We ran HSE06+D3 on tetragonal gadolinium dicarbide and found that its cell volume (6 atoms) is 83.70 Å³. When monoclinic YGeTe₃ (P2₁/c, no. 14) is calculated with DFT (r2SCAN), the volume of the unit cell is 636.6 Å³ and the number of atoms in the cell is 20. We ran DFT (PBE) on rock salt lanthanum nitride (Fm3̄m, no. 225) and found that its unit cell volume (8 atoms) is 149.3 Å³. We ran DFT (r2SCAN) on AgGaO2 (Pna21) and found that its cell volume V (16 atoms) is 218.1 Å³. We ran WC on tetragonal CaLa₂Mg (P4/mmm, no. 123) and found that its unit-cell volume (4 atoms) is 135.0 Å³. When tetragonal NaCo₂As₂ (I4/mmm, no. 139) is calculated with DFT (r2SCAN), the cell volume (10 atoms) is 169.9 Å³. When tetragonal AlNb₄Mo₅ (P4/mmm, no. 123) is calculated with DFT (PBEsol), the unit cell volume is 160.4 Å³ and the number of formula units Z is 1. When rutile vanadium dioxide is calculated with DFT (PBEsol), the unit cell volume (6 atoms) is 57.79 Å³. We ran DFT (LDA) on hexagonal ScHf₂B₆ (P6/mmm, no. 191) and found that its unit-cell volume is 85.92 Å³ and its number of formula units Z is 1. When Mg3SiO4F2 (Pnma) is calculated with DFT (r2SCAN), the volume of the unit cell (Z = 4) is 420.4 Å³. We ran rev-vdW-DF2 on tetragonal CaAgZnSi₂ (I4̄m2, no. 119) and found that its conventional cell volume is 184.2 Å³ and its number of formula units Z is 2. When cubic ordered PbSe₀.₇₅S₀.₂₅ (Pm3̄m, no. 221) is calculated with PET-OMAD-S (machine-learned potential), the unit-cell volume is 222.3 Å³ and the number of atoms in the cell is 8. When orthorhombic GdPd₂Si (Pnma, no. 62) is calculated with MACE-MPA-0 (machine-learned potential), the volume of the unit cell is 289.3 Å³ and the number of formula units Z is 4. We ran MACE-MPA-0 (machine-learned potential) on cubic Be₂NiCo (Fm3̄m, no. 225) and found that its volume of the conventional unit cell is 140.9 Å³, its number of atoms in the cell is 16 and its volume per atom is 8.806 Å³. We ran r2SCAN+rVV10 on monoclinic Si₂H₂Cl₄ (P2₁/c, no. 14) and found that its unit-cell volume (Z = 2) is 361.6 Å³ and its volume per atom is 22.60 Å³. When cubic Zr₃Ag (Pm3̄m, no. 221) is calculated with DFT (PBEsol), the unit-cell volume is 81.99 Å³ and the number of atoms in the cell is 4. We ran DFT (r2SCAN) on orthorhombic PdPtSn₈ (C222, no. 21) and found that its volume of the conventional unit cell (Z = 2) is 482.3 Å³. When tetragonal Cr₆PdGa₄ (I4/mmm, no. 139) is calculated with DFT (r2SCAN), the unit cell volume (66 atoms) is 906.8 Å³ and the volume per atom is 13.74 Å³. When monoclinic SnZnS₂ (Pm, no. 6) is calculated with DFT (LDA), the cell volume V (4 atoms) is 92.69 Å³ and the volume per atom is 23.17 Å³. We ran DFT (r2SCAN) on ThAgGeSb (P4/nmm) and found that its unit-cell volume is 194.9 Å³ and its number of formula units Z is 2. When monoclinic Zr₄C₃ (C2/c, no. 15) is calculated with DFT (r2SCAN), the cell volume V (Z = 4) is 420.8 Å³. We ran DFT (r2SCAN) on rhombohedral CuTeBiSe (R3m, no. 160) and found that its unit cell volume (hexagonal axes) is 370.5 Å³, its number of formula units Z is 3 and its volume per atom is 30.87 Å³. When tetragonal PbSi₄C₅ (I4̄m2, no. 119) is calculated with DFT (PBEsol), the volume of the unit cell (20 atoms) is 232.6 Å³ and the volume per atom is 11.63 Å³. When cubic Pd₁₆C (Im3̄m, no. 229) is calculated with DFT (r2SCAN), the unit cell volume (Z = 2) is 494.4 Å³. We ran SevenNet-l3i5 (machine-learned potential) on trigonal In₂CoAu₃Sn₃ (P3m1, no. 156) (remark: not the ground state; doubtful: it relaxed to a cell whose proportions differ from the given one's by over 8%) and found that its volume of the unit cell (9 atoms) is 211.7 Å³. We ran DFT (PBE) on tetragonal WAs₂ (tungsten diarsenide) (I4/mmm, no. 139) and found that its volume of the unit cell (Z = 2) is 113.8 Å³. When trigonal Si₇C₅ (P31m, no. 157) is calculated with DFT (r2SCAN), the cell volume is 140.2 Å³ and the number of formula units Z is 1. When cubic PdSbF₆ (Fm3̄m, no. 225) is calculated with DFT (PBEsol), the unit-cell volume (Z = 4) is 574.9 Å³ and the volume per atom is 17.96 Å³. When orthorhombic BeHg₃STe₃ (Amm2, no. 38) is calculated with SCAN, the unit-cell volume (Z = 2) is 460.9 Å³. We ran DFT (r2SCAN) on tetragonal MnCo₄Al₈ (I4/mmm, no. 139) and found that its cell volume V is 348.4 Å³ and its number of formula units Z is 2. When PtAsBr (P42/mmc) is calculated with DFT (r2SCAN), the unit cell volume is 300.8 Å³, the number of atoms in the cell is 12 and the volume per atom is 25.07 Å³. When triclinic Lu₅ScTaO₁₂ (P1, no. 1) is calculated with MACE-MPA-0 (machine-learned potential), the conventional cell volume is 241.5 Å³ and the number of atoms in the cell is 19.